[PBEsol] monoclinic Y2O3 (space group C2/m), Se substituting for O (site 5 of 5), 1 in 18: calculated widest gap near the Fermi level = 3.452 eV, calculated gap between filled and empty levels = 3.452 eV; vs experiment: undoped Y2O3 (Ia-3): band gap = 5.6 eV (approximate value)
[HSE06] LuTaO4 (space group P21/c), neutral Ta interstitial, 48-atom cell: calculated widest gap near the Fermi level = 2.732 eV, calculated gap between filled and empty levels = 0.927 eV, net spin moment of the cell = 1 μB, largest spin moment on one atom = 0.215 μB
[DD-r2SCANH] N4Sc2SnZn (space group No. 6): calculated widest gap near the Fermi level = 2.279 eV, calculated gap between filled and empty levels = 2.279 eV
[PBEsol] KNa2P (space group Pmmn), neutral F interstitial, 32-atom cell: calculated widest gap near the Fermi level = 0.449 eV, calculated gap between filled and empty levels = 0.000 eV